Calculated properties

At the DFT-r2SCAN level, BaMg in No. 221 shows a magnetic moment per atom of 0.00 μB/atom.
According to GW (G₀W₀@LDA), GaAs (at 6 GPa) has a calculated minimum direct band gap of 1.638 eV. Measurements on GaAs (F-43m) at ambient pressure find a band gap of 1.5 eV (300 K).